## ScHfZnGa (F-43m)
r²SCAN results
interband contribution to ε_2 at 3 eV: 16
interband contribution to ε_2 at 5 eV: 6.7

## ZrNiP (P-6m2)
r²SCAN results
interband contribution to ε_2 at 0.5 eV: 4.9
interband contribution to ε_2 at 0.75 eV: 7.0
interband contribution to ε_2 at 1 eV: 11
interband contribution to ε_2 at 1.25 eV: 15
interband contribution to ε_2 at 1.5 eV: 21
interband contribution to ε_2 at 2 eV: 14

## La3AsTe2 (Immm)
r2SCAN+rVV10 results
interband contribution to ε_2 at 0.5 eV: 13
interband contribution to ε_2 at 0.75 eV: 6.3
interband contribution to ε_2 at 1 eV: 2.2
interband contribution to ε_2 at 1.25 eV: 1.3
interband contribution to ε_2 at 1.5 eV: 1.5
interband contribution to ε_2 at 2 eV: 2.1

## Cu2RhGa (F-43m)
r²SCAN results
interband contribution to ε_2 at 3 eV: 8.4
interband contribution to ε_2 at 5 eV: 7.9

## Fe4Al3Si (P4/mmm)
r²SCAN results
interband contribution to ε_2 at 0.5 eV: 74
interband contribution to ε_2 at 0.75 eV: 57
interband contribution to ε_2 at 1 eV: 29
interband contribution to ε_2 at 1.25 eV: 20
interband contribution to ε_2 at 1.5 eV: 20
interband contribution to ε_2 at 2 eV: 16

## SrZn2Bi2 (Fmmm)
r2SCAN+rVV10 results
interband contribution to ε_2 at 0.5 eV: 15
interband contribution to ε_2 at 0.75 eV: 16
interband contribution to ε_2 at 1 eV: 14
interband contribution to ε_2 at 1.25 eV: 8.6
interband contribution to ε_2 at 1.5 eV: 10
interband contribution to ε_2 at 2 eV: 19

## CaMnCuAs2 (I-4m2)
r²SCAN results
interband contribution to ε_2 at 3 eV: 11
interband contribution to ε_2 at 5 eV: 7.9

## Nb2AuGa (P4/mmm)
r²SCAN results
interband contribution to ε_2 at 0.5 eV: 95
interband contribution to ε_2 at 0.75 eV: 45
interband contribution to ε_2 at 1 eV: 29
interband contribution to ε_2 at 1.25 eV: 27
interband contribution to ε_2 at 1.5 eV: 24
interband contribution to ε_2 at 2 eV: 19

## cubic Laves phase YbRh2
r²SCAN results
interband contribution to ε_2 at 0.5 eV: 62
interband contribution to ε_2 at 0.75 eV: 59
interband contribution to ε_2 at 1 eV: 55
interband contribution to ε_2 at 1.25 eV: 53
interband contribution to ε_2 at 1.5 eV: 46
interband contribution to ε_2 at 2 eV: 21

## TiV8Mo3 (P3m1)
r²SCAN results
interband contribution to ε_2 at 3 eV: 21
interband contribution to ε_2 at 5 eV: 12

## La3Cu2Sn7 (Cmmm)
r²SCAN results
interband contribution to ε_2 at 0.5 eV: 96
interband contribution to ε_2 at 0.75 eV: 67
interband contribution to ε_2 at 1 eV: 46
interband contribution to ε_2 at 1.25 eV: 38
interband contribution to ε_2 at 1.5 eV: 28
interband contribution to ε_2 at 2 eV: 21

## TiMnFe2 (P4/mmm)
r²SCAN results
interband contribution to ε_2 at 3 eV: 18
interband contribution to ε_2 at 5 eV: 8.5